## perovskite YScO3
GGA-PBE results
unit cell volume: 250.3 Å³
number of atoms in the cell: 20